Computed values

* CaLaRhPt in Amm2: r2SCAN real part of the dielectric constant at a wavelength of 633 nm 2.4, ε″(633 nm) 22
* In2 Pd6 Sr3 in Im-3m: r2SCAN real part of the dielectric constant at a wavelength of 633 nm -5.9, ε″(633 nm) 13
* Al2 Au1 Mg3 Y3 in P-62m: r2SCAN real part of the dielectric constant at a wavelength of 633 nm -8.4, ε″(633 nm) 22
* Sr2 Y1 Zn6 in P6/mmm: r2SCAN real part of the dielectric constant at a wavelength of 633 nm -11, ε″(633 nm) 7.8
* Ga3 Mg1 Y2 in Fmmm: r2SCAN real part of the dielectric constant at a wavelength of 633 nm 5.5, ε″(633 nm) 22
* Mg5ZnGa6 in Immm: r2SCAN real part of the dielectric constant at a wavelength of 633 nm -23, ε″(633 nm) 24
* Cu4 Mg1 Sn3 Sr2 in P-4m2: r2SCAN real part of the dielectric constant at a wavelength of 633 nm -3.7, ε″(633 nm) 11
* Ru3 V1 in P6$_3$/mmc: r2SCAN real part of the dielectric constant at a wavelength of 633 nm 9.5, ε″(633 nm) 48
* Al1 Cu4 Ga1 Sc1 Ti1 in P4/mmm: r2SCAN real part of the dielectric constant at a wavelength of 633 nm 0.42, ε″(633 nm) 13
* La2 Ni4 P3 Pd1 in P-4m2: r2SCAN real part of the dielectric constant at a wavelength of 633 nm 0.94, ε″(633 nm) 16
* As1 Au1 Zr4 in P4/mcc: r2SCAN real part of the dielectric constant at a wavelength of 633 nm -1.6, ε″(633 nm) 25
* Mg2Pt3In in Cmmm: r2SCAN real part of the dielectric constant at a wavelength of 633 nm -5.0, ε″(633 nm) 13